Simulation summary

At the HSE06 + SOC level, holes in Mg2ZnN2 [I4/mmm] shows a (S²σ/τ)_max at T = 300 K of 37 ×10¹⁰ W/(m K² s), a (S²σ/τ)_max at T = 600 K of 88 ×10¹⁰ W/(m K² s) and a (S²σ/τ)_max at T = 900 K of 130 ×10¹⁰ W/(m K² s).

According to r²SCAN, Sr2CoN2 [I4/mmm] has a heat of formation of -0.69 eV per atom.

According to r2SCAN+U+rVV10, RbFeCl4 [Pnma] has an electron effective mass along b of 34 m_e.

According to r²SCAN, Ag₂HgGeTe₄ [#121] has an a-axis lattice constant of 6.376 Å, a c-axis lattice parameter of 12.71 Å, a density of 6.424 g/cm^3 and a ⟨d_NN⟩ of 2.695 Å.

At the r2SCAN + SOC level, Sc3NbCo4 [I4/mmm] shows a Co orbital magnetic moment (spin quantization axis along c) of 0.040 Bohr magnetons and a Co orbital moment for magnetization along the a axis of 0.041 Bohr magnetons.

According to r2SCAN with HSE06 band edges, the F_O defect in Al₄TiO₈ [#12] (on the 4i (0.17, 0, 0.23) site) (remark: further charges may be stable; Its formation energy is below zero at every Fermi level, so either the crystal takes up this defect in bulk, or a competing phase that would limit it isn't listed) has an unpaired-spin count for q = +1 of 0.00 and an unpaired-spin count for q = 0 of 1.

According to r2SCAN+rVV10, Ba₃GaSb [#12] has a stiffness coefficient c11 of 41.6 GPa, a stiffness coefficient c12 of 13.2 GPa, a stiffness coefficient c13 of 15.9 GPa, a stiffness coefficient c22 of 40.0 GPa, a stiffness coefficient c23 of 14.7 GPa and a stiffness coefficient c33 of 34.2 GPa.

According to r²SCAN, La₃IrGa₃ [#12] has a calculated band gap E_g of 0.00 eV.

According to r2SCAN+rVV10, the (112̄6) CuNbF₆ surface [#148] has an E_surf of 0.33 J m⁻².

At the PBEsol level, Ca₂PtAuP₂ [#187] (+1.5% biaxial strain parallel to (001)) shows an average DOS within approximately ±0.2 eV of the Fermi level of 0.263 states/eV per atom, an elastic strain energy of 3.068 meV per atom and a mean biaxial stress (tension positive) of 1.682 GPa.

At the PBEsol level, the (001) Ac₂NTe surface [#129] shows a workfunction of 1.64 eV.

According to RPBE, CdO (cadmium oxide) [#225] (remark: the same as without the splitting, since it is a metal in RPBE) has a highest Γ-point phonon frequency including LO-TO splitting of 207 cm^-1. Experiment gives it a zone-centre LO phonon of 527 cm⁻¹ (cubic).

According to PBEsol, γ-Ge₂SiN₄ (-1.5% biaxial strain parallel to (001)) has an atomic volume of 9.2 A^3/atom.

At the HSE06 + SOC level, the CdₓMg₁₋ₓS (x = 0.5625)–Hg₀.₄₃₇₅Zn₀.₅₆₂₅S₀.₈₁₂₅Se₀.₁₈₇₅ heterointerface, (001) orientation, at the in-plane lattice constant of ZnSe shows an electron barrier from Cd₀.₅₆₂₅Mg₀.₄₃₇₅S into Hg₀.₄₃₇₅Zn₀.₅₆₂₅S₀.₈₁₂₅Se₀.₁₈₇₅ of -0.706 eV, a hole barrier from Cd₀.₅₆₂₅Mg₀.₄₃₇₅S into Hg₀.₄₃₇₅Zn₀.₅₆₂₅S₀.₈₁₂₅Se₀.₁₈₇₅ of -0.676 eV, a calculated E_g(Cd₀.₅₆₂₅Mg₀.₄₃₇₅S) of 2.972 eV and a calculated E_g(Hg₀.₄₃₇₅Zn₀.₅₆₂₅S₀.₈₁₂₅Se₀.₁₈₇₅) of 1.590 eV.

At the r²SCAN level, Rb₂NaSbSeS₃ [#8] shows an optical dielectric constant calculated with r2SCAN of 3.98.

At the r²SCAN level, RbF₅ [#141] shows a m_e* of 0.49 m_e.

At the r2SCAN+rVV10 level, a-Al-Mg-Si-Ca-O (cation ratio Al:Mg:Si:Ca = 55:21:18:6) (remark: a learned potential made the glass) shows a density of 2.967 g/cm^3, an E-modulus of 121.807 GPa, an average number of nearest neighbors per cation of 4.529, a mean bond length ⟨d⟩ of 1.874 Å and a formation energy of -3.149 eV per atom.

At the HSE06 level, the Sb_As defect in Ba₃Ca₃As₂P₄ [#189] (sublattice concentration 1/6) shows an a-axis lattice constant of 8.111 Å, a c-axis lattice parameter of 6.286 Å, a mean shortest interatomic distance from the doping site of 2.742 Å and a volume change per atom of 1.119 %.

According to HSE06, Na₅AuSb₂ [#166] has a calculated minimum vertical gap between the valence and conduction bands of 1.31 eV, a bandgap calculated with spin–orbit coupling (SOC) of 0.45 eV and a calculated smallest direct gap including spin–orbit coupling (SOC) of 1.30 eV.

According to revM06, ordered Ga₀.₂₅Al₀.₇₅As₀.₂₅Sb₀.₇₅ [#156] has a calculated E_g^dir of 1.637 eV.

According to LDA, CsIBr₂ (cesium dibromoiodide) [#166] has a calculated band gap E_g of 1.82 eV.

At the r2SCAN+rVV10 level, AgSbSe₂ (silver antimony selenide) [#15] shows a stiffness coefficient c46 of -7.8 GPa.

At the r²SCAN level, Nb₂Zn₃Al [#166] shows an atomic volume of 14.9 A^3/atom.

According to r2SCAN+rVV10, Fm3̄m K₂O(111) covered by Fd3̄m LiGa(111) (remark: this method failed a lab check: work of separation) has a work of separation per unit area of 1.16 J m⁻².